Calculated properties

Within r²SCAN, Sn migration by the interstitial mechanism in InGaZnO4 in P2/m (ordered crystalline, charge +4) (remark: In r2SCAN a form with the displaced host atom further from the guest, or the host further rearranged, lies up to 0.9 eV below the lowest compact form) is found to have a migration barrier (along [0 1 0]) of 1.47 eV, a upper bound on the migration barrier (within the (0 0 1) plane) of 1.77 eV and a upper bound on the migration barrier (in all three dimensions) of 2.72 eV.

Sc5Cu2Sb in I4/mcm was studied in r²SCAN, where its absorption of a small sphere in water (400 to 700 nm) equals 22 μm²/μm³ and its absorption of a small sphere in water (700 to 1350 nm) equals 6.8 μm²/μm³.